Q: What does r2SCAN meta-GGA give for triclinic Li<sub>2</sub>Cu<sub>2</sub>O<sub>3</sub> (space group P-1, no. 2)?
A: The conventional cell volume is 135.0 Å³, the number of formula units Z is 2 and the volume per atom is 9.640 Å³.

Q: What does DFT (PBEsol) give for monoclinic KNaC<sub>2</sub>N<sub>2</sub> (space group C2/c, no. 15)?
A: The conventional cell volume is 449.9 Å³ and the number of formula units Z is 4.

Task: estimate the DFT (PBE) result for orthorhombic VNb<sub>2</sub>TaSe<sub>8</sub> (space group Cmmm, no. 65).
Answer: conventional cell volume (24 atoms) 557.0 Å³ and volume per atom 23.21 Å³

Task: estimate the r2SCAN meta-GGA result for 4H-Ge (space group P63/mmc).
Answer: conventional cell volume 183.0 Å³, number of atoms in the cell 8 and volume per atom 22.88 Å³

Task: estimate the r2SCAN meta-GGA result for triclinic Bi<sub>23</sub>IrO<sub>36</sub> (space group P1, no. 1).
Answer: conventional cell volume 973.8 Å³ and number of atoms in the cell 60

Q: What does DFT (PBEsol) give for tetragonal NbCu<sub>2</sub>Al (space group P4/mmm, no. 123)?
A: The conventional cell volume is 54.58 Å³ and the number of formula units Z is 1.

Q: What does DFT-LDA give for trigonal Li<sub>2</sub>CaSiO<sub>4</sub> (space group P-3m1, no. 164)?
A: The conventional cell volume (8 atoms) is 85.00 Å³ and the volume per atom is 10.63 Å³.

Q: What does DFT (PBEsol) give for rhombohedral Na<sub>2</sub>Li<sub>2</sub>Ta<sub>3</sub>NbO<sub>12</sub> (space group R3, no. 146)?
A: The conventional cell volume (hexagonal axes) is 679.1 Å³ and the number of atoms in the cell is 60.

Task: estimate the r²SCAN+rVV10 result for monoclinic V<sub>3</sub>O<sub>2</sub>F<sub>4</sub> (space group C2, no. 5).
Answer: conventional cell volume (36 atoms) 402.5 Å³ and volume per atom 11.18 Å³

Q: What does DFT (PBEsol) give for Ti2Te (space group I4/mmm)?
A: The conventional cell volume is 106.2 Å³ and the number of atoms in the cell is 6.

Q: What does r2SCAN meta-GGA give for YNiPb2 (space group Cmcm)?
A: The conventional cell volume is 385.5 Å³ and the number of atoms in the cell is 16.

Q: What does r²SCAN+rVV10 give for monoclinic CdGa<sub>2</sub>Cl<sub>8</sub> (space group Pc, no. 7)?
A: The conventional cell volume (Z = 2) is 579.9 Å³.

Task: estimate the LAK result for hexagonal LaZrB<sub>4</sub> (space group P6/mmm, no. 191).
Answer: conventional cell volume 73.16 Å³, number of atoms in the cell 6 and volume per atom 12.19 Å³

Task: estimate the PET-MAD-S 1.6 (machine-learned potential) result for TlSe-type InTlTe2 (space group I4/mcm).
Answer: conventional cell volume (Z = 4) 511.0 Å³

Task: estimate the WC result for hexagonal Ca<sub>7</sub>La (space group P-6m2, no. 187).
Answer: conventional cell volume (Z = 1) 311.8 Å³

Task: estimate the r2SCAN meta-GGA result for Au6Zn3Ga (space group P21/m).
Answer: conventional cell volume (20 atoms) 333.4 Å³

Q: What does PET-MAD-S 1.6+D3(BJ) (machine-learned potential) give for trigonal HfZr<sub>2</sub>S<sub>6</sub> (space group P-31m, no. 162)?
A: The conventional cell volume is 203.1 Å³ and the number of formula units Z is 1.

Q: What does WC give for tetragonal Sr<sub>2</sub>SiO<sub>4</sub> (space group I4/mmm, no. 139)?
A: The conventional cell volume (Z = 2) is 167.7 Å³.

Task: estimate the r2SCAN meta-GGA result for monoclinic Ba<sub>2</sub>SiS<sub>8</sub>O<sub>28</sub> (space group P2<sub>1</sub>/c, no. 14).
Answer: conventional cell volume (78 atoms) 1238 Å³

Q: What does WC give for tetragonal AgZn<sub>2</sub>BO<sub>4</sub> (space group I-42m, no. 121)?
A: The conventional cell volume (Z = 2) is 165.5 Å³.

Q: What does r2SCAN meta-GGA give for monoclinic Sn<sub>3</sub>W<sub>2</sub>O<sub>9</sub> (space group P2<sub>1</sub>/c, no. 14)?
A: The conventional cell volume (56 atoms) is 1075 Å³.

Q: What does r2SCAN meta-GGA give for orthorhombic Cu<sub>3</sub>TaSe<sub>2</sub>S<sub>2</sub> (space group Cmm2, no. 35)?
A: The conventional cell volume is 347.9 Å³ and the number of formula units Z is 2.

Q: What does DFT (PBEsol) give for orthorhombic AlGaNAs (space group Pmm2, no. 25)?
A: The conventional cell volume (4 atoms) is 64.01 Å³.

Task: estimate the HISS result for trigonal B<sub>4</sub>N<sub>2</sub>PAs (space group P3m1, no. 156).
Answer: conventional cell volume 72.25 Å³ and number of formula units Z 1

Task: estimate the Stillinger-Weber (force field) result for Hg3ZnSe4 (space group Amm2).
Answer: conventional cell volume 427.4 Å³, number of formula units Z 2 and volume per atom 26.71 Å³

Q: What does DFT (PBE) give for HfZr3Se8 (space group I-42m)?
A: The conventional cell volume is 593.5 Å³ and the number of atoms in the cell is 24.

Q: What does r2SCAN meta-GGA give for cubic ZnCr<sub>2</sub>O<sub>4</sub> (space group Fd-3m, no. 227)?
A: The conventional cell volume is 575.1 Å³ and the number of formula units Z is 8.

Task: estimate the DFT (PBEsol) result for Ca6SeTe5 (space group C2/m).
Answer: conventional cell volume 725.8 Å³ and number of formula units Z 2

Task: estimate the BEEF-vdW result for orthorhombic SrAg<sub>2</sub>GaIn (space group Imm2, no. 44).
Answer: conventional cell volume (10 atoms) 252.2 Å³

Q: What does DFT (PBEsol) give for AgAlMg3PtY3 (space group P-6, #174)?
A: The conventional cell volume is 200.4 Å³ and the number of formula units Z is 1.

Task: estimate the MACE-MPA-0 (machine-learned potential) result for Sr3SiS (space group Pm-3m).
Answer: conventional cell volume (Z = 1) 176.7 Å³ and volume per atom 35.35 Å³

Task: estimate the r2SCAN meta-GGA result for cubic MgHfCuZn (space group F-43m, no. 216).
Answer: conventional cell volume 260.8 Å³ and number of formula units Z 4